DFT results

[r²SCAN] Cu3V2O8 in P21/c, Bi substituting for Cu (site 1 of 2), 1 in 6 (remark: not the ground state): a = 6.349 Å, unit-cell parameter b = 8.227 Å, unit-cell parameter c = 6.453 Å, mean distance between the dopant and its 4 nearest neighbours = 2.280 Å, change in cell volume per atom = 4.340 %
[PBEsol] HfN2STi in I4mm: frequency of the lowest Γ-point optical mode (negative values denote imaginary frequencies) = 59.49 cm-1
[r2SCAN+rVV10] calcium bismuth phosphide (Ca3BiP) in Pnma, at 300 K: lattice thermal conductivity κ_L of an individual 100 nm crystallite along the a axis = 1.0 W m⁻¹ K⁻¹, κ_L along b in a single 100 nm grain = 1.2 W m⁻¹ K⁻¹, phonon thermal conductivity in the c direction inside one 100 nm grain = 1.0 W m⁻¹ K⁻¹
[HSE06+SOC] CaPbO3 in Pnma, holes: largest ratio of power factor to scattering time at 300 K = 25 ×10¹⁰ W/(m K² s), largest ratio of power factor to scattering time at 600 K = 52 ×10¹⁰ W/(m K² s), largest ratio of power factor to scattering time at 900 K = 65 ×10¹⁰ W/(m K² s)
[r2SCAN+rVV10 with HSE06 band edges] BrCuHgSe in Pmma, selenium on the bromine site (Se_{Br}), site 2e at 0.25 0 0.49 (remark: further charges may be stable): number of unpaired electrons per defect of charge 0 = 1, number of unpaired electrons per defect of charge -1 = 0.00
[r2SCAN+rVV10 and r2SCAN] ordered Mg0.75Hg0.25Se in P-43m: peak center of the strongest Raman line = 173 cm-1, percent of the area under the Raman spectrum due to the strongest band = 73, scattering efficiency of the strongest Raman line = 700 ×10⁻⁹ per cm per sr, Raman scattering efficiency integrated over the whole spectrum = 960 ×10⁻⁹ per cm per sr, mean optical dielectric constant = 5.33
[r²SCAN] LaSc3 intermetallic in Cmmm: DOS within ~0.2 eV of E_F = 1.482 states/eV per atom, shear modulus (VRH average) = 25.42 GPa, Young's modulus (Voigt–Reuss–Hill average) = 63.43 GPa, free-carrier plasma energy averaged over all directions = 3.110 eV, bulk resistivity × MFP, directional mean = 13.19 10⁻¹⁶ Ω m², Poisson's ratio ν_H in the Hill approximation = 0.248
[PBEsol] MnPd11 intermetallic in Immm, -0.8% biaxial strain in the (001) plane (remark: not the ground state): distance from Pd to its farthest first-shell neighbor = 2.772 Å, out-of-plane strain ε_⊥ for the (001) orientation = 1.162 %
[PBEsol] tin niobium sulfide (Sn2NbS6), nanosheet (remark: without LO-TO splitting): top zone-centre optical mode = 334 cm-1
[PBEsol] CaPtAl4 in Cmcm (remark: without LO-TO splitting): top zone-centre optical mode = 391 cm-1
[r2SCAN+rVV10 with HSE06 band edges] AsP5 in Cm, carbon at the phosphorus position (C_{P}), site 2a at 0.6 0 0.7, in the growth that favours it most: E_form (E_F at midgap) = 1.81 eV
[r2SCAN+D3(BJ)] hafnium tin selenide (HfSnSe4) in P-3m1, +1% biaxial strain in the (0001) plane: out-of-plane strain ε_⊥ for the (0001) orientation = -0.565 %